Simulation summary

[r²SCAN] CuIn0.75B0.25Se2 [I-42d, #122], random mixed crystal: formation energy = -0.4 eV atom⁻¹